- Ta2CoIrSn2 (Pm): DFT-r2SCAN electron mass (along a) 1.1 m_e, electron mass (along b) 1.7 m_e, electron mass (normal to the ab plane) 36 m_e
- Na3Ca2ReO6 (C2/m): DFT-r2SCAN electron mass (along b) 16 m_e, electron mass (at 6° from the normal to the ab plane) 17 m_e
- Li2C6H4O8S2·2H2O (P-1): r²SCAN+rVV10 electron mass (at 3° from a) 3.2 m_e, electron mass (at 5° from the normal to the ac plane) 7.5 m_e
- NaMoO₂(PO₄) (P2₁/c, no. 14): DFT-r2SCAN electron mass (at 4° from a) 5.2 m_e, electron mass (along b) 19 m_e, electron mass (at 4° from the normal to the ab plane) 22 m_e
- LaMnFeO₅ (Pbam, no. 55): r²SCAN+U electron mass (along c) 2.1 m_e, electron mass (along a) 2.9 m_e, electron mass (along b) 8.6 m_e
- C₁₂H₈CdI₂N₄O (P2₁, no. 4): r²SCAN+rVV10 electron mass (at 16° from the normal to the ab plane) 1.7 m_e, electron mass (at 16° from a) 6.5 m_e, electron mass (along b) 38 m_e
- Rb₂KOBr (P4/mmm, no. 123): r²SCAN+rVV10 electron mass (in the ab plane) 0.37 m_e, electron mass (along c) 0.40 m_e
- Ni(NO₃)₂ (Pmn2₁, no. 31): r²SCAN+U electron mass (along c) 9.3 m_e, electron mass (along b) 22 m_e, electron mass (along a) 32 m_e
- UI2Br2 (C2/c): r²SCAN+rVV10 electron mass (at 13° from [10−1]) 2.5 m_e, electron mass (along b) 7.5 m_e, electron mass (at 21° from [101]) 14 m_e
- CuCoPtS₄ (Imma, no. 74): DFT-r2SCAN electron mass (along b) 0.47 m_e, electron mass (along a) 0.58 m_e, electron mass (along c) 0.79 m_e
- CsSmGeSe₄ (P2₁2₁2₁, no. 19): r²SCAN+rVV10 electron mass (along b) 0.42 m_e, electron mass (along a) 2.4 m_e
- C₂₂H₁₆N₂ (P1̄, no. 2): r²SCAN+rVV10 electron mass (at 4° from b) 1.2 m_e, electron mass (at 21° from a) 2.1 m_e, electron mass (at 16° from the normal to the ab plane) 5.0 m_e
- B₂O₃ (R3̄c, no. 167): r²SCAN+rVV10 electron mass (in the ab plane) 0.57 m_e, electron mass (along c) 1.3 m_e
- BaSrZnF₆ (P3̄1c, no. 163): DFT-r2SCAN electron mass (in the ab plane) 0.55 m_e, electron mass (along c) 0.54 m_e
- Fr₂Cu₃NiF₁₀ (P1̄, no. 2): r²SCAN+U electron mass (at 14° from the normal to the ab plane) 3.7 m_e, electron mass (at 12° from a) 5.1 m_e, electron mass (at 14° from the normal to the ac plane) 20 m_e
- RbK2CuF8 (P2/m): DFT-r2SCAN electron mass (along b) 19 m_e